Simulation summary

## Fm-3m VN(100) on Pnma SrHfO3(010)
r2SCAN+rVV10 results
shortest distance across: 2.12 Å
interface dipole: 0.84 eV

## P-62m Pd2Si(10-10) on F-43m YNiSb(110)
r2SCAN+rVV10 results
shortest distance across: 2.29 Å
interface dipole: 1.08 eV

## C49 ZrSi₂(010)/cubic SrO(100), fit 2
r2SCAN+rVV10 results
shortest distance across: 1.79 Å
interface dipole: 3.03 eV

## cubic LaB₆(111)/monoclinic CaGa₄O₇(110)
r2SCAN+rVV10 results
shortest distance across: 1.52 Å
interface dipole: -0.11 eV

## Im-3m Nb(110) on I41/amd LuVO4(110)
r2SCAN+rVV10 results
shortest distance across: 2.02 Å
interface dipole: -0.28 eV

## orthorhombic CaTi₂O₄(001)/rhombohedral Al₂O₃(01-12)
r2SCAN+rVV10 results
shortest distance across: 1.85 Å
interface dipole: 0.01 eV

## cubic Ba₃SnO(111)/orthorhombic Ag₃PS₄(010)
r2SCAN+rVV10 results
shortest distance across: 2.62 Å
interface dipole: -2.11 eV

## orthorhombic PdSi(111)/zinc-blende AlSb(110)
r2SCAN+rVV10 results
shortest distance across: 2.53 Å
interface dipole: 0.103 eV

## hexagonal LaCu₂(10-10)/orthorhombic PbZrO₃(100)
r2SCAN+rVV10 results
shortest distance across: 2.33 Å
interface dipole: 0.29 eV

## P63/mmc Hf(10-11) on P-6m2 GaSe(0001), fit 2
r2SCAN+rVV10 results
shortest distance across: 2.62 Å
interface dipole: -0.632 eV

## fcc Al(110)/orthorhombic KO(111)
r2SCAN+rVV10 results
shortest distance across: 3.36 Å
interface dipole: 2.29 eV

## Fm-3m La(110) on Pnma NdRhO3(100)
r2SCAN+rVV10 results
shortest distance across: 2.23 Å
interface dipole: -1.87 eV